Computed values

We ran HSE06 with spin–orbit coupling on hole transport in Ba2MgSi2O7 (No. 15) and found that its Seebeck coefficient α for a doping density of 1e+18/cm³ at 900 K is 822 μV K⁻¹, its Seebeck coefficient α for a doping density of 1e+19/cm³ at 900 K is 623 μV K⁻¹, its Seebeck coefficient α for a doping density of 1e+20/cm³ at 900 K is 425 μV K⁻¹ and its Seebeck coefficient α for a doping density of 1e+21/cm³ at 900 K is 229 μV K⁻¹.